Formula	Space group	Functional	Remark	Result
Ti3Ta2Al12Si3	I4/mmm, No. 139	DFT-PBE	-	conventional cell volume (Z = 2) 618.4 Å³
RbGeTe2	I4/mcm, No. 140	DFT (r2SCAN)	-	conventional cell volume (Z = 4) 558.8 Å³; volume per atom 34.93 Å³
pilsenite (Bi4Te3)	R-3m, No. 166	DFT (LDA)	-	conventional cell volume (hexagonal axes, Z = 3) 690.9 Å³
Fe3Ga2	I4/mmm, No. 139	DFT (r2SCAN)	-	conventional cell volume 126.7 Å³; number of atoms in the cell 10
SrIr2In2	I4/mmm	BEEF-vdW	-	conventional cell volume (Z = 2) 234.4 Å³
ordered Hg0.2Zn0.8S0.2Te0.8	I-4, No. 82	DFT (r2SCAN)	-	conventional cell volume 552.5 Å³; number of atoms in the cell 20
CaN4	I41/amd, No. 141	r²SCAN+rVV10	-	conventional cell volume (Z = 4) 299.0 Å³
TmZn2	Imma, No. 74	DFT (r2SCAN)	doubtful	conventional cell volume 234.4 Å³; number of formula units Z 4
Sr2Ta2O7	C2/m, No. 12	DFT (r2SCAN)	-	conventional cell volume 392.1 Å³; number of formula units Z 2
TiGe3	I4/mmm, No. 139	rev-vdW-DF2	-	conventional cell volume (Z = 2) 138.4 Å³
In3BP4	R3m, No. 160	DFT-PBEsol	-	conventional cell volume (hexagonal axes) 525.4 Å³; number of atoms in the cell 24; volume per atom 21.89 Å³
Rh2Sn3	P63/mmc	DFT (r2SCAN)	-	conventional cell volume 204.2 Å³; number of atoms in the cell 10